| Formula | Symmetry | Method | Result |
|---|---|---|---|
| Lu3ZrRu4 intermetallic | No. 12 | GGA-PBEsol | lowest optical phonon at the zone centre (negative if imaginary) 69.07 cm⁻¹ |
| CsLiZnTe2 (cesium lithium zinc telluride) | No. 119 | r2SCAN+D3(BJ) | lowest optical phonon at the zone centre (negative if imaginary) 57.89 cm⁻¹; mean electronic relative permittivity 5.503; long-wavelength refractive index (mean over directions) 2.346; birefringence (extraordinary less ordinary index) -0.183 |